Computed values

[r2SCAN+rVV10] RbCuTe in P-6m2: valence-band hole effective mass within the ab plane = 0.29 m_e, hole mass parallel to the c-axis = 7.6 m_e
[r2SCAN+rVV10] SrBi4S7 in Cm: hole effective mass along the b axis = 0.69 m_e, hole effective mass at 7° from the a* axis = 0.91 m_e, effective mass of holes at 7° to the c-axis = 1.3 m_e
[r2SCAN+rVV10] ordered YInSe0.5S1.5 in P3m1: valence-band hole effective mass within the ab plane = 0.52 m_e, hole mass parallel to the c-axis = 0.18 m_e
[r2SCAN] ordered Sr0.5Ca1.5CuO3 in Cm: hole effective mass along the b axis = 0.29 m_e, hole mass 4° off the a-axis = 8.4 m_e